compound; space group; system; functional; remark; result; measured
BaBi2O4; C2/m, no. 12; -; DFT-HSE06; -; "electronic permittivity 4.46; refractive index 2.11; birefringence 0.192; reflectance below the gap 0.128; electronic polarisability 16.9 Å³ per formula unit"; -
CoPdNi2In; P3m1, no. 156; -; PET-OMat-S (machine-learned potential); -; lowest optical phonon at the zone centre (negative if imaginary) 92.01 cm⁻¹; -
BaSrPt2Sn4; Amm2; -; DFT-r2SCAN; -; "plasma frequency 4.21 eV; rms Fermi velocity 7.01 ×10⁵ m/s; resistivity times mean free path 20.2 ×10⁻¹⁶ Ω m²; lowest plasma frequency 3.55 eV; highest plasma frequency 4.72 eV; resistivity times mean free path along best axis 15.4 ×10⁻¹⁶ Ω m²"; -
Te; R-3; -; r²SCAN and r²SCAN+rVV10; -; static dielectric constant 51.8; Te (trigonal, P3121): static permittivity 39.5
Cu2S; Pnma, no. 62; -; DFT-r2SCAN; -; "shear modulus 21.1 GPa; Young's modulus 57.2 GPa; Poisson ratio 0.36; density 5.82 g/cm³; hydrostatic bulk modulus 58.1 GPa; universal anisotropy index 2.9"; Cu2S (chalcocite, monoclinic, P21/c): density 5.7 g/cm³
Sr3Si2As4; C2/c, no. 15; point defect Va_As, frac. coords [0.24, 0.43, 0.25], Wyckoff symbol 8f; DFT-HSE06; further charges may be stable; "transition level above valence band (+3/+1) 0.01 eV; transition level below conduction band (+3/+1) 1.49 eV; transition level above valence band (+1/0) 1.47 eV; transition level below conduction band (+1/0) 0.03 eV"; -
F_i at the In0.25Ga0.75N/GaN(0001) heterointerface; -; 2.85×10¹⁴ cm⁻²; DFT-HSE06; -; "energy relative to the main interface site (as an interstitial, in the interior of GaN) 0.62 eV; energy relative to the main interface site (as an interstitial, in the interface) 0.00 eV; energy relative to the main interface site (as an interstitial, in the interior of In0.25Ga0.75N) -0.03 eV"; -
Zr4C2Se; R-3m, no. 166; -; DFT-r2SCAN; -; "plasma frequency 2.14 eV; rms Fermi velocity 2.96 ×10⁵ m/s; resistivity times mean free path 37.3 ×10⁻¹⁶ Ω m²; lowest plasma frequency 0.93 eV; highest plasma frequency 2.54 eV; resistivity times mean free path along best axis 27.3 ×10⁻¹⁶ Ω m²"; -